Simulation summary

V3Si (space group Pm-3m) was studied in MS-B86bl, where its unit-cell volume equals 52.41 Å³, its number of atoms in the cell equals 4 and its volume per atom equals 13.10 Å³.

PdGe₂ (space group #58) was studied in r2SCAN, where its volume of the conventional unit cell (6 atoms) equals 105.5 Å³ and its volume per atom equals 17.59 Å³.

Within r²SCAN+U, RbFe₂F₇ (space group #123) is found to have a cell volume V (20 atoms) of 328.2 Å³.

Nb₂TiNi (space group #99) was studied in mBEEF, where its cell volume (4 atoms) equals 62.29 Å³.

Within r²SCAN+U, NiMnO2F2 (space group Cmmm) is found to have a unit cell volume of 121.6 Å³ and a number of atoms in the cell of 12.

Within r2SCAN, TaAu₂ (space group #139) is found to have a volume of the unit cell (6 atoms) of 103.7 Å³.

ZnO (space group F-43m) was studied in PET-MAD-S 1.6+D3(BJ) (machine-learned potential), where its unit cell volume equals 93.38 Å³, its number of formula units Z equals 4 and its volume per atom equals 11.67 Å³.

Within PBEsol, FeMnNi₃ (space group #63) (remark: doubtful: the run may have ended in a false, metastable or unconverged electronic or spin state) is found to have a cell volume V (Z = 4) of 221.6 Å³.

Within r2SCAN, PtPdAgIn (space group Cmm2) is found to have a unit-cell volume of 134.0 Å³ and a number of atoms in the cell of 8.

Within r2SCAN, Ga4AlN4As (space group R3m) is found to have a unit-cell volume (hexagonal axes, 30 atoms) of 392.4 Å³.

Within r2SCAN, Cu₁₆Hg₇MnGe₈S₃₂ (space group #8) is found to have a cell volume of 2533 Å³, a number of atoms in the cell of 128 and a volume per atom of 19.79 Å³.

ordered MgGeP₁.₅As₀.₅ (space group #5) was studied in PBEsol, where its cell volume (16 atoms) equals 361.0 Å³.

PbSnSbCl (space group #38) was studied in PET-OMAD-S (machine-learned potential), where its cell volume (8 atoms) equals 233.0 Å³.

body-centered cubic molybdenum was studied in PBEsol, where its volume of the conventional unit cell equals 30.62 Å³ and its number of atoms in the cell equals 2.

Within r²SCAN+rVV10, Sn₂IF₃ (space group #63) is found to have a volume of the conventional unit cell of 528.2 Å³ and a number of formula units Z of 4.

ordered Sb₂S₁.₅Te₀.₂₅Se₁.₂₅ (space group #6) was studied in r²SCAN+D3(BJ), where its unit cell volume (20 atoms) equals 530.3 Å³.

Within r²SCAN+rVV10, Zr3TiO8 (space group I-42m) is found to have a unit-cell volume of 264.3 Å³ and a number of formula units Z of 2.

LiNiRhF6 (space group P42nm) was studied in r²SCAN+U, where its conventional cell volume (18 atoms) equals 197.6 Å³.

FeSbO₃ (space group #62) was studied in r²SCAN+U, where its volume of the conventional unit cell equals 235.6 Å³ and its number of atoms in the cell equals 20.

Cd₂PbSnS₄ (space group #65) was studied in PBEsol, where its volume of the conventional unit cell equals 353.7 Å³ and its number of atoms in the cell equals 16.

SrSi₂₃ (space group #223) was studied in r2SCAN, where its volume of the conventional unit cell equals 1064 Å³ and its number of formula units Z equals 2.

Within PET-OMat-S (machine-learned potential), BaSr2Mg (space group Fm-3m) is found to have a unit cell volume (Z = 4) of 703.2 Å³.

Within MACE-MPA-0+D3(BJ) (machine-learned potential), ZnAl₂SnO₆ (space group #164) is found to have a volume of the unit cell of 111.6 Å³ and a number of formula units Z of 1.

LuSc₃N₄ (space group #123) was studied in r2SCAN, where its volume of the conventional unit cell equals 95.85 Å³, its number of atoms in the cell equals 8 and its volume per atom equals 11.98 Å³.

Re₃TcC₂ (space group #164) was studied in r2SCAN, where its cell volume (12 atoms) equals 137.4 Å³.

TlBr (space group R-3) was studied in PBE, where its cell volume (hexagonal axes) equals 1644 Å³ and its number of formula units Z equals 18.

K₂MoSi₃O₉ (space group #2) was studied in r²SCAN+U, where its cell volume V equals 410.1 Å³ and its number of atoms in the cell equals 30.

Within BEEF-vdW, RbScF₂BrCl (space group #139) is found to have a cell volume (Z = 4) of 617.0 Å³.

Within r2SCAN, NbGaAlGe (space group I-4m2) is found to have a unit-cell volume (Z = 2) of 126.9 Å³.

Within r2SCAN, PtAg₂Au₂ (space group #8) is found to have a cell volume V of 168.8 Å³ and a number of formula units Z of 2.

Zr3Ru (space group I-42m) was studied in r2SCAN, where its cell volume equals 657.6 Å³ and its number of formula units Z equals 8.

Cd3SSeTe (space group Imm2) was studied in PBEsol (remark: doubtful: it relaxed to a cell whose proportions differ from the given one's by over 8%), where its unit-cell volume equals 346.6 Å³ and its number of formula units Z equals 2.